{"formula": "cubic CaAlF6", "sg": "Fm-3m, #225", "xc": "DFT (LDA)", "cell volume (32 atoms) [Å³]": 500.1}
{"formula": "rhombohedral In4GaSb5", "sg": "R3m, #160", "xc": "DFT (LDA)", "unit-cell volume (hexagonal axes) [Å³]": 984.4, "number of formula units Z": 3}
{"formula": "tetragonal ZnO", "sg": "I4/m, #87", "xc": "DFT-PBEsol", "conventional cell volume [Å³]": 225.5, "number of formula units Z": 8, "volume per atom [Å³]": 14.09}
{"formula": "tetragonal Li2CaSiO4", "sg": "I-42m, #121", "xc": "r²SCAN+rVV10", "unit cell volume [Å³]": 161.6, "number of formula units Z": 2}
{"formula": "hexagonal SrPd3Au2", "sg": "P6/mmm, #191", "xc": "SCAN", "unit cell volume (6 atoms) [Å³]": 117.2}
{"formula": "trigonal Na2IrN", "sg": "P-3m1, #164", "xc": "DFT (r2SCAN)", "unit cell volume (Z = 1) [Å³]": 70.32}
{"formula": "Pb2CuPuO8", "sg": "C2/m", "xc": "r²SCAN+U", "unit cell volume (24 atoms) [Å³]": 333.4}
{"formula": "orthorhombic Ti3Te", "sg": "Cmcm, #63", "xc": "DFT (r2SCAN)", "conventional cell volume [Å³]": 295.9, "number of formula units Z": 4}
{"formula": "wurtzite InSb", "sg": "P63mc", "xc": "DFT (r2SCAN)", "unit cell volume [Å³]": 140.9, "number of formula units Z": 2, "volume per atom [Å³]": 35.24}
{"formula": "IrPdSi", "sg": "F-43m", "xc": "DFT-PBEsol", "unit cell volume (12 atoms) [Å³]": 176.4}
{"formula": "orthorhombic CuCo", "sg": "Pmma, #51", "xc": "DFT (r2SCAN)", "unit-cell volume (4 atoms) [Å³]": 44.94}
{"formula": "monoclinic ordered NbAs0.25P0.75", "sg": "C2, #5", "xc": "PET-OMAD-S (machine-learned potential)", "unit-cell volume [Å³]": 255.8, "number of atoms in the cell": 16}
{"formula": "tetragonal CrPd3Au12", "sg": "P4/mmm, #123", "xc": "DFT (r2SCAN)", "unit cell volume [Å³]": 270.2, "number of atoms in the cell": 16}
{"formula": "orthorhombic V3Sn", "sg": "Cmcm, #63", "xc": "DFT (r2SCAN)", "cell volume (Z = 4) [Å³]": 247.5}
{"formula": "tetragonal GeSiCSn", "sg": "P-4m2, #115", "xc": "DFT (LDA)", "volume of the unit cell (8 atoms) [Å³]": 139.1}
{"formula": "orthorhombic V2W2C3", "sg": "Imm2, #44", "xc": "DFT-PBEsol", "unit cell volume (14 atoms) [Å³]": 147.3, "volume per atom [Å³]": 10.52}
{"formula": "monoclinic InAl5", "sg": "P2/m, #10", "xc": "PBE+D3", "unit cell volume [Å³]": 107.2, "number of atoms in the cell": 6, "volume per atom [Å³]": 17.87}
{"formula": "monoclinic Zr2Ir2Cu", "sg": "C2/c, #15", "xc": "HISS", "remark": "doubtful: it relaxed to a cell whose proportions differ from the given one's by over 8%", "unit-cell volume (20 atoms) [Å³]": 344.7, "volume per atom [Å³]": 17.24}
{"formula": "trigonal RbSrDyCl6", "sg": "P-31c, #163", "xc": "r²SCAN+rVV10", "unit cell volume (Z = 2) [Å³]": 604.4}
{"formula": "Zn2Al3GaO8", "sg": "R-3m", "xc": "MACE-MPA-0 (machine-learned potential)", "unit cell volume (hexagonal axes) [Å³]": 421.4, "number of formula units Z": 3}
{"formula": "tetragonal Sr2MnO2Cl2", "sg": "I4/mmm, #139", "xc": "r²SCAN+U", "unit cell volume (14 atoms) [Å³]": 261.4}
{"formula": "La2FeRhTe6", "sg": "P-3m1", "xc": "r²SCAN+rVV10", "cell volume [Å³]": 301.1, "number of atoms in the cell": 10, "volume per atom [Å³]": 30.11}
{"formula": "Mg3In", "sg": "P63/mmc", "xc": "DFT (r2SCAN)", "unit-cell volume [Å³]": 177.8, "number of atoms in the cell": 8}
{"formula": "cubic Na6Bi2SC4O16", "sg": "Fd-3, #203", "xc": "DFT (r2SCAN)", "cell volume [Å³]": 2963, "number of formula units Z": 8}
{"formula": "Cd2Pb2SSe2Te", "sg": "Amm2", "xc": "PET-OMat-S (machine-learned potential)", "cell volume V [Å³]": 534.2, "number of formula units Z": 2}
{"formula": "Cs6CuAgO2", "sg": "P-6m2", "xc": "MACE-MPA-0 (machine-learned potential)", "unit cell volume (10 atoms) [Å³]": 402.7}
{"formula": "hcp Mg", "sg": "P63/mmc", "xc": "DFT-PBE", "unit cell volume [Å³]": 45.78, "number of atoms in the cell": 2}
{"formula": "Ni2MnSi", "sg": "Fm-3m", "xc": "DFT (r2SCAN)", "unit cell volume [Å³]": 181.6, "number of formula units Z": 4}
{"formula": "Ra2PdH6", "sg": "Cmce", "xc": "DFT (r2SCAN)", "cell volume (36 atoms) [Å³]": 569.9, "volume per atom [Å³]": 15.83}
{"formula": "rhombohedral Sb4Te3", "sg": "R-3m, #166", "xc": "r²SCAN+rVV10", "unit-cell volume (hexagonal axes, Z = 6) [Å³]": 1352}
{"formula": "rhombohedral Ba2AuN", "sg": "R-3m, #166", "xc": "MS-B86bl", "unit cell volume (hexagonal axes) [Å³]": 345.4, "number of formula units Z": 3, "volume per atom [Å³]": 28.79}
{"formula": "orthorhombic LiAgMgTe2", "sg": "Pmc21, #26", "xc": "r²SCAN+rVV10", "conventional cell volume (Z = 2) [Å³]": 267.9}